{"formula": "Pt2Li5H12", "sg": "R-3m", "xc": "r²SCAN", "H s partial density of states at the Fermi level [per eV per atom of any kind]": 0.046}